DFT results

| Formula | Symmetry | System | Theory | Remark | Result |
|---|---|---|---|---|---|
| VMoNi<sub>4</sub> | C2/m | - | DFT-r2SCAN | - | magnitude of C<sub>Q</sub>(Mo) 2.58 MHz; highest Mo NQR frequency 0.707 MHz |
| rutile titanium dioxide | - | diffusion of the N<sub>O</sub>-V<sub>O</sub> complex, singly positive | DFT-HSE06 | The test that the top is a first-order saddle didn't settle; this method missed its lab check | 3D migration barrier 1.44 eV |
| Pbcn Mo2C(101) on F-43m AlSb(110) | - | - | r²SCAN+rVV10 with HSE06 band edges | this method failed a lab check: a barrier's change between two metals on one substrate | Schottky barrier to the conduction band 1.00 eV; Schottky barrier to the valence band 0.550 eV |
| Ba<sub>3</sub>SrMg<sub>2</sub>S<sub>4</sub>Br<sub>4</sub> | Amm2 | - | DD-RSH-CAM | - | calculated E<sub>g</sub> 4.25 eV |
| TaMnSi<sub>2</sub> | Immm | - | DFT-r2SCAN | - | average Bader volume of Ta 13.8 Å³; average Bader volume of Mn 10.9 Å³; average Bader volume of Si 14.2 Å³ |
| Pd<sub>2</sub>AuMg | P4<sub>2</sub>/mmc | - | DFT-r2SCAN | - | a 6.478 angstrom; lattice parameter c 6.075 angstrom; ρ 11.31 g/cc; mean nearest-neighbour distance 2.719 angstrom; smallest first-neighbour distance of palladium 2.689 angstrom; d<sub>max</sub> from Pd to its first coordination shell 3.340 angstrom |
| MgO (magnesium oxide) | R3m | constrained to the ZnO lattice | PET-OMAD-S (machine-learned potential) | - | frequency of the lowest Γ-point optical mode (negative values denote imaginary frequencies) 111.0 1/cm |
| Y<sub>5</sub>As<sub>4</sub>S | Immm | - | DFT-r2SCAN | - | interband ε<sub>2</sub> at 3 eV 8.8; interband ε<sub>2</sub> at 5 eV 8.7 |